Simulation summary

C17H16O5 [P-1] was studied in r²SCAN+rVV10, where its mean electron effective mass equals 42.00 m_e.
Within r²SCAN, Mo3 Ti4 Zn1 [Pmmm] is found to have a permittivity at 633 nm (ε1) of -0.79 and a permittivity at 633 nm (ε2) of 27.
The (10-14) surface of Ge2TeSe [R-3m] was studied in r²SCAN, where its surface ionization energy equals 4.5 eV.
Within r²SCAN, Ba2 Cu1 O8 P2 [C2/m] (for T = 300 K) is found to have a frequency below which heat is carried in 100 nm grains (50%) of 60 cm-1 and a frequency below which heat is carried in 100 nm grains (90%) of 193 cm-1.
Within r²SCAN shifted to the HSE06 gap, LaSe2F [P-1] is found to have a calculated onset above band gap of 0.38 eV, an onset of direct absorption at 10 per μm of 3.23 eV, a direct absorption at 589 nm of 0.41 per μm and an efficiency of an ideal solar cell 0.5 μm thick by direct absorption of 15.9 %.
A sheet of ZrReS4 [C2/m] (3 layers) was studied in rVV10, where its cleavage energy equals 0.4 J/m2.
BN on WS2 was studied in r²SCAN+rVV10 with HSE06 band edges, where its electron barrier from the lower sheet into the upper equals 2.76 eV.
Within r²SCAN, Au6 Ge1 In5 Se12 [P1] is found to have a shear modulus of 7 GPa and a Young's modulus of 19 GPa.
Neutral V_{Ga} (9-fold site) in Al2 Ga3 Sr3 [P2_1/m] (32 atoms per supercell) was studied in r²SCAN+SOC, where its density of states within about 0.4 eV of the Fermi level equals 0.358 states/eV per atom.
Within r²SCAN, Ruddlesden-Popper Sr2SnO4 (110) [I4/mmm] (terminated by half a plane of O, with Sr2SnO2 beneath, from the bulk band edges) is found to have a surface ionization energy of 6.2 eV.
Within r²SCAN with spin–orbit coupling, holes in TlF [Pbcm] is found to have a Seebeck coefficient at 900 K (doping 1e+18 per cm³) of 868 μV/K, a Seebeck coefficient at 900 K (doping 1e+19 per cm³) of 669 μV/K, a Seebeck coefficient at 900 K (doping 1e+20 per cm³) of 471 μV/K and a Seebeck coefficient at 900 K (doping 1e+21 per cm³) of 273 μV/K.
Within HSE06 with spin–orbit coupling, holes in SrVAsO6 [P-31c] (remark: The holes are so heavy that they may hop rather than move in bands, which the calculation assumes) is found to have a Seebeck coefficient at 300 K (doping 1e+18 per cm³) of 785 μV/K, a Seebeck coefficient at 300 K (doping 1e+19 per cm³) of 587 μV/K, a Seebeck coefficient at 300 K (doping 1e+20 per cm³) of 390 μV/K and a Seebeck coefficient at 300 K (doping 1e+21 per cm³) of 200 μV/K.
Ba4 O12 Sb3 Sr1 [Im-3m] was studied in r²SCAN, where its field gradient Vzz (Ba) equals 3.45 ×10²¹ V/m², its field gradient's asymmetry (Ba) equals 0.00, its quadrupole coupling size (Ba) equals 19.7 MHz, its highest NQR line (Ba) equals 9.86 MHz, its field gradient Vzz (Sr) equals 0.00 ×10²¹ V/m² and its field gradient Vzz (Sb) equals -28.4 ×10²¹ V/m².
RuS2 [Pnnm] (at 600 K) was studied in r²SCAN, where its lattice thermal conductivity (a) equals 14 W/(m K), its lattice thermal conductivity (b) equals 15 W/(m K) and its lattice thermal conductivity (c) equals 20 W/(m K).
Mo1 O2 V1 [Pc] was studied in r²SCAN+U, where its formation energy equals -1.7 eV/atom.
Ag2 Al3 Ga4 [P-1] was studied in r²SCAN, where its unscreened plasma energy of free electrons equals 6.73 eV, its least unscreened plasma energy over polarisations equals 6.24 eV, its lowest plasmon equals 13.78 eV, its plasmonic quality −ε1/ε2 at 633 nm equals 0.89, its sunlight absorbed by an opaque piece equals 18 % and its daylight through a 10 nm film equals 10 %.
Within r²SCAN, Ti1 Zn2 [Fd-3m] is found to have an electrons per atom (filled shells, Ti 3d) of 3.2, a band centre from the Fermi level (filled shells, Ti 3d) of -1.32 eV, an electrons per atom (filled shells, Zn 3d) of 9.9 and a band centre from the Fermi level (filled shells, Zn 3d) of -7.57 eV.
Cr1 Li4 Pu3 S8 [R-3m] was studied in r²SCAN, where its net magnetic moment equals 1.1 μB/atom.
Mg1 Pd3 Ti2 [P4/mmm] was studied in r²SCAN, where its largest spin moment within a sphere equals 0.62 μB.
monoclinic Ga2O3 was studied in ensemble Monte Carlo (on r²SCAN's valleys corrected by HSE06), where its fall of the electrons' velocity between the field of its maximum and twice that field equals 33 %, its maximum drift velocity of electrons equals 2.65 10⁷ cm/s, its field at which electrons reach 90% of their maximum velocity equals 330 kV/cm, its electron mobility along the field by Monte Carlo equals 270 cm²/(V s), its field at the electrons' peak velocity equals 430 kV/cm and its mean energy of electrons at 20 kV/cm equals 0.042 eV.
Within HSE06, Mg1 N2 Ti1 [I4_1/amd] is found to have a calculated band gap of 0.8 eV.
Co_{Cd} in zinc-blende CdS [F-43m] was studied in r²SCAN with HSE06 band edges, where its zero phonon line (electron capture at charge +1) equals 1.86 eV, its relaxation energy (electron capture at charge +1) equals 0.27 eV, its mean phonon energy (electron capture at charge +1) equals 32 meV, its lower bound on the Huang Rhys factor (electron capture at charge +1) equals 8.2, its classical barrier to nonradiative capture (electron capture at charge +1) equals 2.41 eV and its emission peak if radiative (electron capture at charge +1) equals 1.60 eV.
CuBe [Pm-3m] was studied in GGA-PBEsol, where its bulk modulus equals 157 GPa.
ordered CdS0.25Se0.5Te0.25 [P2/m] was studied in PET-OMAD-S (machine-learned potential) (remark: without LO-TO splitting), where its highest zone-center phonon frequency equals 180 cm-1.